lithium barium silver arsenide (LiBa2AgAs2) (P-6m2) by PBEsol0 => calculated energy gap 1.7 eV
sodium nickel cobalt fluoride (NaNi2CoF8) (Cmmm) by HSE06 hybrid DFT => calculated energy gap 2.7 eV
Ca6SnSiO2 (Fm-3m) by HSE06 hybrid DFT => calculated energy gap 0.4 eV
PbHfSi2O8 (I-4m2) by HSE06 hybrid DFT => calculated energy gap 3.1 eV
niobium sulfide (NbS2) (P-6m2), at 1 GPa by TM => calculated energy gap 0.0 eV; vs measured: NbS2 (phase not stated) at ambient pressure: band gap 0 eV (a metal, no gap)
molybdenum boride (MoB3) (R-3m), (0001)-plane biaxial strain: +0.8% by HSE06 hybrid DFT => calculated energy gap 0.0 eV
C9H14CdKN3O10 (P-1) by HSE06 hybrid DFT => calculated energy gap 6.3 eV
francium tin arsenide (FrSnAs) (P63mc) by HSE06 hybrid DFT => calculated energy gap 0.5 eV
AlSi4As (P3m1) by HSE06 hybrid DFT => calculated energy gap 1.3 eV
RbAsCl6 (F-43m) by DD-RSH-CAM with spin-orbit coupling => calculated energy gap 3.8 eV
Mn2Rb3GeCl9 (P-3m1) by HSE06 hybrid DFT => calculated energy gap 3.8 eV
Ca2RhIr3Sn4 intermetallic (P-4m2) by HSE06 hybrid DFT => calculated energy gap 0.0 eV
FeON (I4/mmm) by HSE06 hybrid DFT => calculated energy gap 1.4 eV
sodium lithium neptunium selenide (NaLiNpSe3) (P21/m) by HSE06 hybrid DFT => calculated energy gap 1.9 eV
rubidium gadolinium chloride (RbGdCl4) (P-1) by r2SCAN+rVV10 => calculated energy gap 3.9 eV
CuSm2As3O (Pnma) by HSE06 hybrid DFT (remark: 4f levels left out) => calculated energy gap 0.0 eV
cesium platinum chloride (Cs2PtCl4) (P4/mmm) by r2SCAN+rVV10 => calculated energy gap 2.4 eV
Ba2ZnMoO6 (Fm-3m) by r2SCAN+rVV10 => calculated energy gap 2.5 eV
CoAsO4 (Imma) by r2SCAN+U => calculated energy gap 2.8 eV
GaNiSi2O6 (R3), R3 ordering, 50% unlike pairs by PBEsol+DMFT => calculated energy gap 0.0 eV
lithium vanadium bromide (LiVBr4) (P2/m), parallel spin configuration by DFT-LDA => calculated energy gap 0.0 eV
Nb2TaMo (Fm-3m) by HSE06 hybrid DFT => calculated energy gap 0.0 eV
CsSnCl3 (R3c) by HSE06 hybrid DFT => calculated energy gap 3.4 eV; vs measured: CsSnCl3 (phase not stated): optical gap 2.88 eV (optical transmission)
cesium barium iron fluoride (CsBa2Fe2F11) (I4/mmm) by r2SCAN+U => calculated energy gap 3.8 eV